r²SCAN gives InGa3N4 (P3m1) a 298 K rms displacement ⟨u_c²⟩^(1/2) of indium atoms of 0.070 Å, a root-mean-square displacement of indium perpendicular to the c axis at 298 K of 0.069 Å, a 298 K rms displacement ⟨u_c²⟩^(1/2) of gallium atoms of 0.061 Å, a root-mean-square displacement of gallium perpendicular to the c axis at 298 K of 0.063 Å, a 298 K rms displacement ⟨u_c²⟩^(1/2) of nitrogen atoms of 0.066 Å and a root-mean-square displacement of nitrogen perpendicular to the c axis at 298 K of 0.069 Å.